Computed values

Within PBE with saddles, TiN (2 nm) with Cl at the Σ5(210) GBs is found to have a log10 of the time-to-failure (TTF) in h of 19.8, a solution energy of copper of 1.90 eV and an activation energy for copper migration of 1.44 eV. Within PBE activation and segregation energies in a Korhonen-type stress, solute and void model, 120 nm grain size Cu–0.11% Zr with Σ5(310) CSL boundaries is found to have a log10 of the time-to-failure (TTF) in h of 6.39.